Computed values

## monoclinic In2BaO4 in P2_1/m, no. 11
HISS+SOC results
electron effective mass m*: 0.35 m0

## orthorhombic AuGa3Ag12 in Fmm2, no. 42
DFT (PBEsol) results
E_f: -0.04 eV/atom

## NaPt(SO4)2 in C2/m
HSE06 hybrid DFT results
maximum absolute site-projected moment within Pt spheres: 0.57 μB

## monoclinic V3LaO9 in P2_1/m, no. 11, at a temperature of 600 K
r2SCAN meta-GGA results
third-order force as a percentage of the second-order force for classical thermal displacements: 20
four-phonon percentage of the total scattering rate of heat-carrying phonons: 23
percentage contribution of tunneling to thermal conductivity: 43

## tetragonal Al3Co2Mn in P4/mmm, no. 123
DFT (PBEsol) results
unit-cell parameter a: 2.817 Å
length of lattice vector c: 8.807 Å
calculated density: 6.029 g cm⁻³
mean nearest-neighbour distance: 2.458 Å

## orthorhombic Zn2AgHf in Immm, no. 71
DFT (PBEsol) results
unit-cell parameter a: 4.486 Å
b: 4.487 Å
length of lattice vector c: 6.360 Å
calculated density: 10.82 g cm⁻³
mean nearest-neighbour distance: 2.749 Å
avg. distance from Ag to its 8 NNs: 2.750 Å

## orthorhombic Pd6Sr5P6 in Pmma, no. 51
r2SCAN meta-GGA results
cell volume per atom: 20.6 Å^3/atom

## rhombohedral GaAl3Zn2O8 in R-3m, no. 166
HSE06 hybrid DFT results
theoretical E_gap: 5.54 eV

## orthorhombic Al2O3 in Pna2_1, no. 33, Li interstitial, under the most favorable growth conditions for the defect
r2SCAN with HSE06 band edges results
formation energy E_f of the defect with charge +1 for a Fermi level at the top of the valence band: -2.96 eV
formation energy E_f of the defect with charge 0 for a Fermi level at the top of the valence band: 4.00 eV
formation energy E_f of the defect with charge -1 for a Fermi level at the top of the valence band: 11.38 eV

## monoclinic SnTi3O8 in P2, no. 3, +1.5% axial strain along [100] at fixed cross-section
rigid-ion Morse (force field) results
E(ε) − E(0): 2.557 meV per atom
uniaxial stress (+ tensile, − compressive): 5.002 GPa

## film of RbF(100) [Fm-3m] on CoAl2O4(100) [Fd-3m]
r2SCAN+rVV10 with HSE06 band edges results
hole barrier from RbF into CoAl2O4: -2.01 eV
electron barrier from CoAl2O4 into RbF: 0.645 eV

## AlN in P63mc, La migration by the interstitial mechanism, wurtzite, charge +3
r2SCAN meta-GGA results
remark: In r2SCAN a form with the displaced host atom further from the guest, or the host further rearranged, lies up to 1.0 eV below the lowest compact form
E_mig within the (0 0 1) plane: 1.63 eV
upper limit of the migration energy for three-dimensional diffusion: 1.79 eV

## tetragonal Mn2Cd3Te5 in I-4m2, no. 119
r2SCAN+rVV10 results
electron occupation of the 5p subshell per tellurium atom: 5.1
Te 5p-band center vs. VBM (occupied states): -1.95 eV

## monoclinic GdO2H2Cl in P2_1/m, no. 11
r2SCAN meta-GGA results
⟨μ_spin(Gd)⟩ including induced moments: 7 μB

## Hg3ZrSe2Cl6 in P21/c
r2SCAN+rVV10 results
ratio of bulk modulus to shear modulus: 2.38
longitudinal wave speed cL: 2.64 km s⁻¹
sound velocity vT (shear mode): 1.37 km s⁻¹
average acoustic velocity: 1.53 km s⁻¹
TD: 152 K
amorphous limit of the lattice thermal conductivity: 0.33 W m⁻¹ K⁻¹

## monoclinic K3CeP2O8 in P2_1/m, no. 11
r2SCAN+U and HSE06 results
remark: has imaginary modes
electronic contribution to the dielectric constant: 2.67
real part of the refractive index: 1.64
optical birefringence: 0.043
below-bandgap Fresnel reflectance: 0.058
electronic polarizability: 17.4 Å³ per formula unit
highest polar longitudinal optical phonon frequency: 1128 1/cm